First-principles data

SrGaF5 (space group C2/c), electrons | HSE06 with spin–orbit coupling | maximum PF/τ at room temperature: 3.1 ×10¹⁰ W/(m K² s) | maximum PF/τ at 600 K: 8.7 ×10¹⁰ W/(m K² s) | maximum PF/τ at 900 K: 16 ×10¹⁰ W/(m K² s)
tetragonal SnIn$_2$S (space group I-42d), free carriers (electrons) | r2SCAN with spin–orbit coupling (remark: The undoped crystal's own electrons and holes change the coefficient by 10 μV/K or more up to 10¹⁸ per cm³ at 300 K, up to 10¹⁸ at 600 K and up to 10¹⁹ at 900 K, and the second set's often at heavier doping and lower temperature too. Those values hang on the gap, and on giving electrons and holes the same relaxation time. r2SCAN can close a real gap. HSE06 gives these bands a gap of 0.25 eV) | maximum PF/τ at room temperature: 0.45 ×10¹⁰ W/(m K² s) | maximum PF/τ at 600 K: 1.7 ×10¹⁰ W/(m K² s) | maximum PF/τ at 900 K: 3.6 ×10¹⁰ W/(m K² s)
tetragonal Bi$_2$Ag$_2$O$_2$SeS (space group P4mm), p-type carriers | r2SCAN with spin–orbit coupling (remark: The undoped crystal's own electrons and holes change the coefficient by 10 μV/K or more up to 10¹⁸ per cm³ at 600 K and up to 10¹⁹ at 900 K, and the second set's often at heavier doping and lower temperature too. Those values, of which some even have their sign reversed, hang on the gap, and on giving electrons and holes the same relaxation time. r2SCAN usually makes a gap too narrow. HSE06 gives these bands a gap of 0.92 eV) | maximum S²σ/τ at room temperature for abs(S) ≥ 100 μV/K: 18 ×10¹⁰ W/(m K² s)
cubic Ga$_7$InAs$_8$ (space group F-43m), p-type carriers | HSE06 with spin–orbit coupling | maximum S²σ/τ at room temperature for abs(S) ≥ 100 μV/K: 5.7 ×10¹⁰ W/(m K² s) | maximum S²σ/τ at 600 K for abs(S) ≥ 100 μV/K: 25 ×10¹⁰ W/(m K² s)
orthorhombic MoZnTeO$_6$ (space group P2$_1$2$_1$2), free carriers (electrons) | r2SCAN with spin–orbit coupling | maximum PF/τ at room temperature: 14 ×10¹⁰ W/(m K² s) | maximum PF/τ at 600 K: 34 ×10¹⁰ W/(m K² s) | maximum PF/τ at 900 K: 44 ×10¹⁰ W/(m K² s)
orthorhombic Rh$_2$CaB$_2$ (space group Fddd), free carriers (electrons) | r2SCAN with spin–orbit coupling (remark: The undoped crystal's own electrons and holes change the coefficient by 10 μV/K or more up to 10²¹ per cm³ at 300 K, up to 10²¹ at 600 K and up to 10²¹ at 900 K, and the second set's often at heavier doping and lower temperature too. Those values, of which some even have their sign reversed, hang on the overlap, and on giving electrons and holes the same relaxation time. r2SCAN can close a real gap. HSE06 gives these bands no gap) | maximum PF/τ at 600 K: 0.0054 ×10¹⁰ W/(m K² s) | maximum PF/τ at 900 K: 0.15 ×10¹⁰ W/(m K² s)
orthorhombic ZnHgSe$_2$ (space group Pna2$_1$), p-type carriers | r2SCAN with spin–orbit coupling (remark: The undoped crystal's own electrons and holes change the coefficient by 10 μV/K or more up to 10¹⁸ per cm³ at 600 K and up to 10¹⁹ at 900 K, and the second set's often at heavier doping and lower temperature too. Those values, of which some even have their sign reversed, hang on the gap, and on giving electrons and holes the same relaxation time. r2SCAN usually makes a gap too narrow. HSE06 gives these bands a gap of 0.97 eV) | maximum PF/τ at room temperature: 4.9 ×10¹⁰ W/(m K² s) | maximum PF/τ at 600 K: 17 ×10¹⁰ W/(m K² s) | maximum PF/τ at 900 K: 32 ×10¹⁰ W/(m K² s)
monoclinic Zr$_3$Sr$_2$O$_8$ (space group C2/m), free carriers (electrons) | r2SCAN with spin–orbit coupling | maximum PF/τ at room temperature: 6.2 ×10¹⁰ W/(m K² s) | maximum PF/τ at 600 K: 19 ×10¹⁰ W/(m K² s) | maximum PF/τ at 900 K: 34 ×10¹⁰ W/(m K² s)
rhombohedral CuK$_5$Sb$_2$ (space group R-3m), free carriers (electrons) | r2SCAN with spin–orbit coupling | maximum S²σ/τ at room temperature for abs(S) ≥ 100 μV/K: 2.1 ×10¹⁰ W/(m K² s)
orthorhombic ZrSr$_2$BaO$_5$ (space group Immm), free carriers (electrons) | HSE06 with spin–orbit coupling | maximum PF/τ at room temperature: 6.6 ×10¹⁰ W/(m K² s) | maximum PF/τ at 600 K: 19 ×10¹⁰ W/(m K² s) | maximum PF/τ at 900 K: 33 ×10¹⁰ W/(m K² s)
orthorhombic Be$_2$Rb$_2$Si$_2$O$_7$ (space group Pnn2), free carriers (electrons) | r2SCAN with spin–orbit coupling | maximum PF/τ at 600 K: 8.1 ×10¹⁰ W/(m K² s) | maximum PF/τ at 900 K: 15 ×10¹⁰ W/(m K² s)
LiScO2 (space group I41/amd), holes | HSE06 with spin–orbit coupling | maximum PF/τ at room temperature: 36 ×10¹⁰ W/(m K² s) | maximum PF/τ at 600 K: 79 ×10¹⁰ W/(m K² s) | maximum PF/τ at 900 K: 100 ×10¹⁰ W/(m K² s)
tetragonal BiBaSe$_2$F (space group P4/nmm), free carriers (electrons) | HSE06 with spin–orbit coupling | maximum PF/τ at room temperature: 14 ×10¹⁰ W/(m K² s) | maximum PF/τ at 600 K: 26 ×10¹⁰ W/(m K² s) | maximum PF/τ at 900 K: 38 ×10¹⁰ W/(m K² s)
monoclinic In$_2$CaSr$_2$As$_4$ (space group C2/m), free carriers (electrons) | HSE06 with spin–orbit coupling | maximum PF/τ at room temperature: 9.9 ×10¹⁰ W/(m K² s) | maximum PF/τ at 600 K: 25 ×10¹⁰ W/(m K² s) | maximum PF/τ at 900 K: 40 ×10¹⁰ W/(m K² s)
trigonal AlInTeO$_6$ (space group P-31c), free carriers (electrons) | HSE06 with spin–orbit coupling | maximum PF/τ at room temperature: 2.3 ×10¹⁰ W/(m K² s) | maximum PF/τ at 600 K: 6.3 ×10¹⁰ W/(m K² s) | maximum PF/τ at 900 K: 11 ×10¹⁰ W/(m K² s)
orthorhombic GaSr$_3$P$_3$ (space group Cmce), free carriers (electrons) | HSE06 with spin–orbit coupling | maximum PF/τ at 600 K: 11 ×10¹⁰ W/(m K² s) | maximum PF/τ at 900 K: 19 ×10¹⁰ W/(m K² s)
orthorhombic Zn$_2$BaSb$_2$ (space group Pnma), free carriers (electrons) | r2SCAN with spin–orbit coupling (remark: The undoped crystal's own electrons and holes change the coefficient by 10 μV/K or more up to 10¹⁹ per cm³ at 300 K, up to 10²⁰ at 600 K and up to 10²⁰ at 900 K, and the second set's often at heavier doping and lower temperature too. Those values hang on the overlap, and on giving electrons and holes the same relaxation time. r2SCAN can close a real gap. HSE06 gives these bands a gap of 0.05 eV) | maximum PF/τ at room temperature: 4.5 ×10¹⁰ W/(m K² s) | maximum PF/τ at 600 K: 14 ×10¹⁰ W/(m K² s) | maximum PF/τ at 900 K: 25 ×10¹⁰ W/(m K² s)
tetragonal Zn$_2$HgMgS$_4$ (space group I-42m), p-type carriers | r2SCAN with spin–orbit coupling | maximum S²σ/τ at room temperature for abs(S) ≥ 100 μV/K: 18 ×10¹⁰ W/(m K² s)
cubic aluminum nitride (AlN) (space group Fm-3m), free carriers (electrons) | r2SCAN with spin–orbit coupling | maximum S²σ/τ at 600 K for abs(S) ≥ 100 μV/K: 25 ×10¹⁰ W/(m K² s)
rhombohedral Rb$_3$CO$_3$F (space group R-3c), free carriers (electrons) | HSE06 with spin–orbit coupling | maximum PF/τ at room temperature: 3.0 ×10¹⁰ W/(m K² s) | maximum PF/τ at 600 K: 8.4 ×10¹⁰ W/(m K² s) | maximum PF/τ at 900 K: 15 ×10¹⁰ W/(m K² s)
UO2F2 (space group R-3m), electrons | r2SCAN with spin–orbit coupling (remark: The electrons are so heavy that they may hop rather than move in bands, which the calculation assumes) | maximum PF/τ at room temperature: 9.1 ×10¹⁰ W/(m K² s) | maximum PF/τ at 600 K: 8.7 ×10¹⁰ W/(m K² s) | maximum PF/τ at 900 K: 7.2 ×10¹⁰ W/(m K² s)
tetragonal In$_2$AsP (space group P-4m2), free carriers (electrons) | r2SCAN with spin–orbit coupling (remark: The undoped crystal's own electrons and holes change the coefficient by 10 μV/K or more up to 10¹⁸ per cm³ at 900 K, and the second set's often at heavier doping and lower temperature too. Those values hang on the gap, and on giving electrons and holes the same relaxation time. r2SCAN usually makes a gap too narrow. HSE06 gives these bands a gap of 0.81 eV) | maximum PF/τ at room temperature: 0.78 ×10¹⁰ W/(m K² s) | maximum PF/τ at 600 K: 2.2 ×10¹⁰ W/(m K² s) | maximum PF/τ at 900 K: 4.1 ×10¹⁰ W/(m K² s)
tetragonal BeMgTe$_2$ (space group I-42d), p-type carriers | HSE06 with spin–orbit coupling | maximum PF/τ at room temperature: 6.6 ×10¹⁰ W/(m K² s) | maximum PF/τ at 600 K: 19 ×10¹⁰ W/(m K² s) | maximum PF/τ at 900 K: 35 ×10¹⁰ W/(m K² s)
Sr2YTaO6 (space group P21/c), electrons | r2SCAN with spin–orbit coupling | maximum PF/τ at room temperature: 16 ×10¹⁰ W/(m K² s) | maximum PF/τ at 600 K: 43 ×10¹⁰ W/(m K² s) | maximum PF/τ at 900 K: 66 ×10¹⁰ W/(m K² s)
TlErS2 (space group R-3m), electrons | HSE06 | maximum PF/τ at room temperature: 13 ×10¹⁰ W/(m K² s) | maximum PF/τ at 600 K: 36 ×10¹⁰ W/(m K² s) | maximum PF/τ at 900 K: 64 ×10¹⁰ W/(m K² s)
rhombohedral In$_4$CdAs$_4$Se (space group R3m), p-type carriers | HSE06 with spin–orbit coupling | maximum PF/τ at room temperature: 4.2 ×10¹⁰ W/(m K² s) | maximum PF/τ at 600 K: 13 ×10¹⁰ W/(m K² s)
BaYCuS3 (space group Cmcm), electrons | HSE06 with spin–orbit coupling | maximum PF/τ at room temperature: 3.5 ×10¹⁰ W/(m K² s) | maximum PF/τ at 600 K: 9.9 ×10¹⁰ W/(m K² s) | maximum PF/τ at 900 K: 18 ×10¹⁰ W/(m K² s)
tetragonal Fe$_4$TiSi$_3$ (space group P4/mmm), p-type carriers | HSE06 with spin–orbit coupling | maximum PF/τ at room temperature: 14 ×10¹⁰ W/(m K² s) | maximum PF/τ at 600 K: 35 ×10¹⁰ W/(m K² s)
trigonal ScAg$_2$YO$_4$ (space group P-3m1), p-type carriers | r2SCAN with spin–orbit coupling | maximum PF/τ at room temperature: 35 ×10¹⁰ W/(m K² s) | maximum PF/τ at 600 K: 60 ×10¹⁰ W/(m K² s) | maximum PF/τ at 900 K: 74 ×10¹⁰ W/(m K² s)
monoclinic mercury(II) molybdate (HgMoO$_4$) (space group C2/c), free carriers (electrons) | HSE06 with spin–orbit coupling | maximum PF/τ at room temperature: 27 ×10¹⁰ W/(m K² s) | maximum PF/τ at 600 K: 60 ×10¹⁰ W/(m K² s) | maximum PF/τ at 900 K: 80 ×10¹⁰ W/(m K² s)
monoclinic Cd$_2$HgTe$_3$ (space group Cc), free carriers (electrons) | HSE06 with spin–orbit coupling | maximum PF/τ at room temperature: 0.96 ×10¹⁰ W/(m K² s) | maximum PF/τ at 600 K: 2.6 ×10¹⁰ W/(m K² s) | maximum PF/τ at 900 K: 4.8 ×10¹⁰ W/(m K² s)
monoclinic potassium cyanamide (K$_2$CN$_2$) (space group C2/m), p-type carriers | r2SCAN with spin–orbit coupling | maximum PF/τ at room temperature: 19 ×10¹⁰ W/(m K² s) | maximum PF/τ at 600 K: 29 ×10¹⁰ W/(m K² s) | maximum PF/τ at 900 K: 30 ×10¹⁰ W/(m K² s)